SrCaAuAg (space group F-43m), (110) surface, 7.9 Å film
functional: HISS
remark: doubtful: it includes the strain energy of another functional's geometry
specific surface energy: 0.5 J/m^2

tetragonal Ga2GeSe(102) surface (space group I-42d)
functional: r2SCAN
specific surface energy: 0.7 J/m^2

tetragonal Ga3Y5(101) surface (space group P4/ncc), 2 Y termination above Y
functional: r2SCAN
specific surface energy: 1.2 J/m^2

hexagonal HfTe(21-30) surface (space group P-6m2)
functional: PBEsol
specific surface energy: 1.3 J/m^2

orthorhombic NbTaGdNaO7(100) surface (space group Imma)
functional: r2SCAN
specific surface energy: 1.3 J/m^2

Zn2SnGeN4 (space group Pc), (230) surface
functional: r2SCAN
remark: may be polar
specific surface energy: 1.8 J/m^2

rhombohedral Zr3ON(10-11) surface (space group R-3)
functional: r2SCAN
specific surface energy: 1.9 J/m^2

orthorhombic PtRb2As2(100) surface (space group Cmcm)
functional: r2SCAN+rVV10
remark: perhaps lowered by a distortion
specific surface energy: 0.4 J/m^2

tetragonal HfAu(001) surface (space group P4/nmm), 12.5 Å film
functional: LDA
remark: doubtful: it includes the strain energy of another functional's geometry
specific surface energy: 2.9 J/m^2

RuSi (space group Immm), (110) surface, ending in Si over 2 Ru
functional: r2SCAN
specific surface energy: 1.8 J/m^2

cubic Ir3Cr(111) surface (space group Pm-3m), 8.7 Å film
functional: PBEsol
specific surface energy: 2.9 J/m^2

orthorhombic nitryl fluoride(010) surface (space group Cmc2_1)
functional: r2SCAN+rVV10
specific surface energy: 0.1 J/m^2

orthorhombic NiWB2(111) surface (space group Cmcm)
functional: r2SCAN
specific surface energy: 2.3 J/m^2

In3AlBi4 (space group P-43m), (100) surface
functional: r2SCAN+rVV10
specific surface energy: 0.4 J/m^2

tetragonal Au2GdSi2(100) surface (space group I4/mmm), 8.5 Å film
functional: HSE06
remark: doubtful: it includes the strain energy of another functional's geometry
specific surface energy: 1.3 J/m^2

orthorhombic W2TaB(101) surface (space group Cmcm)
functional: r2SCAN
specific surface energy: 3.5 J/m^2